PET-MAD-S 1.6 (machine-learned potential) run on orthorhombic Ga2TeSe (Pbcm, no. 57) finished: conventional cell volume = 426.3 Å³, number of formula units Z = 4
r2SCAN run on cubic Ca-Hf-Ni compound CaHfNi2 (Fm-3m, no. 225) finished: volume of the conventional unit cell = 269.9 Å³, number of formula units Z = 4
r2SCAN run on cubic Sr2ScRhO6 (strontium scandium rhodium oxide) (Fm-3m, no. 225) finished: unit cell volume = 506.0 Å³, number of formula units Z = 4
r2SCAN+U run on monoclinic KCrUO6 (potassium chromium uranium oxide) (P21/c, no. 14) finished: unit cell volume (Z = 4) = 561.6 Å³
r2SCAN run on tetragonal CuAl2Se4 (copper aluminum selenide) (I-42m, no. 121) finished: unit cell volume = 326.8 Å³, number of formula units Z = 2
r2SCAN run on Li2MnAlH6 (Fm-3m) finished: cell volume (40 atoms) = 295.6 Å³
r2SCAN+U run on infinite-layer FeSrO2 finished: unit-cell volume (Z = 1) = 55.48 Å³
r2SCAN run on tetragonal ReAlGe (rhenium aluminum germanide) (I4mm, no. 107) finished: cell volume = 85.26 Å³, number of atoms in the cell = 6
HSE06 run on orthorhombic cesium metatitanate (Cmcm, no. 63) finished: cell volume V = 477.6 Å³, number of atoms in the cell = 24
r2SCAN+rVV10 run on monoclinic HgC4N2H4Cl2 (C2/m, no. 12) finished: unit cell volume = 334.1 Å³, number of formula units Z = 2, volume per atom = 12.85 Å³
r2SCAN run on BaZr(IO3)6 (P-1) finished: cell volume V = 878.8 Å³, number of formula units Z = 2
MACE-MPA-0+D3(BJ) (machine-learned potential) run on hexagonal Zr2SO (P-6m2, no. 187) finished: cell volume (4 atoms) = 62.06 Å³, volume per atom = 15.51 Å³
r2SCAN+rVV10 run on monoclinic Nb2MoTe4 (niobium molybdenum telluride) (P21/m, no. 11) finished: unit-cell volume (14 atoms) = 362.5 Å³, volume per atom = 25.89 Å³
MACE-MPA-0 (machine-learned potential) run on rhombohedral RbYbSe2 (rubidium ytterbium selenide) (R-3m, no. 166) (remark: doubtful: it relaxed to a cell whose proportions differ from the given one's by over 8%) finished: unit cell volume (hexagonal axes) = 398.3 Å³, number of atoms in the cell = 12
PBEsol run on FeRh4AgGa2 (P4/mmm) finished: conventional cell volume = 110.0 Å³, number of formula units Z = 1
HSE06 run on monoclinic Sn2Pb3Se6 (tin lead selenide) (C2, no. 5) finished: cell volume = 671.0 Å³, number of formula units Z = 2
BLYP run on tetragonal V-Co compound V2Co (I4/mcm, no. 140) finished: cell volume V = 157.0 Å³, number of formula units Z = 4, volume per atom = 13.08 Å³
optB86b-vdW run on tetragonal calcium carbide (I4/mmm, no. 139) finished: unit cell volume (6 atoms) = 93.66 Å³
r2SCAN+rVV10 run on tetragonal RbFeTe2 (rubidium iron telluride) (I-4m2, no. 119) finished: unit cell volume = 263.4 Å³, number of formula units Z = 2
r2SCAN run on AuScAg2 (Fm-3m) finished: unit-cell volume (Z = 4) = 290.3 Å³
PBEsol run on orthorhombic Na2MnCl4 (sodium manganese chloride) (Pbam, no. 55) finished: volume of the conventional unit cell = 309.1 Å³, number of formula units Z = 2, volume per atom = 22.08 Å³
PBEsol run on Hg2SiGeS2 (Pc) finished: unit cell volume = 257.9 Å³, number of atoms in the cell = 12
PBE+D3(BJ) run on ZrCl4 (P2/c) finished: volume of the conventional unit cell = 275.5 Å³, number of formula units Z = 2
PBEsol run on tetragonal Al-Cu-Ir compound Al8Cu3Ir (P422, no. 89) finished: cell volume (12 atoms) = 177.5 Å³